Simulation summary

1. orthorhombic GdMgRuB<sub>6</sub> (space group Pbam), U: 5, valence: 3: r²SCAN+U, with Gd³⁺ and U = 5 eV position of the highest filled 4f level by r2SCAN+U -7.1 eV, position of the lowest empty 4f level by r2SCAN+U 4.4 eV